Ba2PbSnSe3S in Pm by HSE06 => volume of the conventional unit cell 258.2 Å³, number of formula units Z 1
In5 Ir1 Sc6 in Immm by r²SCAN => volume of the unit cell (Z = 2) 510.5 Å³